Calculated properties

According to r²SCAN, Zr2Cu2Zn (P4/mbm, tetragonal) has a density of states at the Fermi energy of 0.83 per eV per atom.